Calculated properties

Q: What does DFT (r2SCAN) give for the 189Os Mössbauer spectrum of tetragonal ErOs2Si2 in I4/mmm?
A: The Os Mössbauer isomer shift with respect to the ¹⁸⁹Ir source is 0.18 mm/s.

Task: estimate the DFT (r2SCAN) result for the 189Os Mössbauer spectrum of trigonal RaFeOsO6 in P312.
Answer: Os Mössbauer isomer shift with respect to the ¹⁸⁹Ir source -1.80 mm/s